Crystal & Space group & Case & Method & Remark & net magnetic moment μ [μ_B/atom] \\
\hline
Rb8EuTe5 & I-4 & - & DFT-PBE & - & 0.50 \\
Cs2ZrMo(CN)6 & Fm-3m & - & DFT-r2SCAN & - & 0.00 \\
Sc2NiPt & Fm-3m & - & DFT-r2SCAN & - & 0.00 \\
Ti2Nb7Cu & R-3m & - & DFT-r2SCAN & the magnetic order is undecided & 0.00 \\
Li2PbI4 & I4/mmm & - & r²SCAN+rVV10 & - & 0.00 \\
Cr3Si-type V3Co & - & with the lattice vectors of V3Ir & BLYP & - & 0.00 \\
BaZnSi & P6_3/mmc & - & DFT-r2SCAN & - & 0.00 \\
NaSbTeSe & Cc & - & HSE06+D3 & - & 0.00 \\
bismuth iodide (BiI3) & C2/m & - & r²SCAN+rVV10 & - & 0.00 \\
CsScTe2 & R-3m & - & r²SCAN+rVV10 & - & 0.00 \\
CaMg4Ge3 & P4/mmm & - & DFT-r2SCAN & - & 0.00 \\
ZrMo5Tc6 & P4/mmm & - & DFT-r2SCAN & - & 0.00 \\
MgBeCl4 & I-4 & - & r²SCAN+rVV10 & - & 0.00 \\
TiAu2Cd & Fm-3m & - & DFT-PBEsol & - & 0.00 \\
KSn2Ta3O10 & P4/mmm & - & DFT-r2SCAN & - & 0.00 \\
BaSc2S4 & Cmcm & - & r²SCAN+rVV10 & - & 0.00 \\
Cs2Mn3Te4 & Ibam & - & DFT-PBE & - & 0.00 \\
CaNi(CN)2 & P3m1 & - & r²SCAN+rVV10 & - & 0.00 \\
α-quartz germania & - & - & DFT-PBE & - & 0.00 \\
TaNb4Te3S & Cm & - & r²SCAN+rVV10 & - & 0.00 \\
Cs6OI2 & Fm-3m & - & r²SCAN+rVV10 & - & 0.00 \\
(C6H2O2Cl2)(Cl2) & P-1 & - & r²SCAN+D4 & - & 0.00 \\
CaRhSi3 & Cmmm & - & DFT-r2SCAN & - & 0.00 \\
Cr(SO4)F & C2/c & - & DFT-PBE & - & 0.00 \\